Computed values

## Ti4RhTe10 (C2/m)
r2SCAN+rVV10 results
total magnetic moment: 0.00 μB per formula unit

## NiK3SbO5 (C2/m)
r2SCAN meta-GGA results
remark: the magnetic order is undecided
total magnetic moment: 2.0 μB per formula unit

## MnIr2Ga (Fm-3m)
DFT-LDA results
remark: other calculations of this phase find no net moment
total magnetic moment: 4.02 μB per formula unit

## perovskite CrCaO3
r2SCAN meta-GGA results
total magnetic moment: 0.00 μB per formula unit

## Na2MnFe2P3O12 (C2/c)
r2SCAN+U results
total magnetic moment: 0.00 μB per formula unit

## Sr16Bi7PdPtSc7O48 (P1)
r2SCAN meta-GGA results
total magnetic moment: 0.00 μB per formula unit

## Rb2NaCrCl6 (Fm-3m)
HSE06 hybrid DFT results
total magnetic moment: 0.00 μB per formula unit

## NaCdBr3 (R-3)
r2SCAN+rVV10 results
total magnetic moment: 0.00 μB per formula unit

## SnPbI4 (P2_1/m)
HSE06+D3 results
total magnetic moment: 0.00 μB per formula unit

## NiPtPdMn (Pmmm)
DFT-LDA results
total magnetic moment: 4.69 μB per formula unit

## GeMoO4 (Cmmm)
r2SCAN meta-GGA results
total magnetic moment: 0.00 μB per formula unit

## Mg2TiAu3 (P4/mmm)
mBEEF results
remark: other calculations of this phase find no net moment
total magnetic moment: 1.31 μB per formula unit

## Os2TaHf (Fm-3m)
r2SCAN+rVV10 results
total magnetic moment: 0.00 μB per formula unit

## MoNbZrN5 (P2_1)
r2SCAN meta-GGA results
total magnetic moment: 0.00 μB per formula unit

## Ni2MgO3 (Immm)
r2SCAN+U results
total magnetic moment: 0.00 μB per formula unit

## BeSr2Sb2 (P4_2/mcm)
r2SCANh results
total magnetic moment: 0.00 μB per formula unit